First-principles data

DFT-r2SCAN predicts that Sn4Ir3NiLa2 (#115) has an energy above hull of 29 meV/atom, a cohesive energy of 5.32 eV/atom, a states at Fermi level of 0.59 per eV per atom, an unenhanced Sommerfeld coefficient of 13.9 mJ/(mol K²) and a density of 10.57 g/cm³.